First-principles data

HSE06 hybrid DFT gives orthorhombic perovskite calcium hafnate a computed minimum direct band gap of 6.17 eV.